Calculated properties

compound  symmetry  theory  result
Al3Sc4YN8  Pm  DFT-PBEsol  unit cell volume 169.4 Å³; number of atoms in the cell 16
SnPb3S2Se2  R-3m  DFT-r2SCAN  unit cell volume (hexagonal axes) 659.7 Å³; number of atoms in the cell 24
ZrHfN2  P4/mmm  DFT-PBEsol  unit cell volume 46.38 Å³; number of formula units Z 1; volume per atom 11.60 Å³
BaSrZr2O6  P4/mmm  LAK  unit cell volume 149.1 Å³; number of atoms in the cell 10
GaPtY  P-62m  SevenNet-l3i5 (machine-learned potential)  unit cell volume (Z = 3) 180.0 Å³; volume per atom 20.00 Å³
CaNiN  P4/mmm  DFT-r2SCAN  unit cell volume 44.67 Å³; number of atoms in the cell 3
zinc-blende CdSe  F-43m  optB86b-vdW  unit cell volume 231.0 Å³; number of atoms in the cell 8
In11Se16  P-4m2  r²SCAN+rVV10  unit cell volume 727.1 Å³; number of atoms in the cell 27; volume per atom 26.93 Å³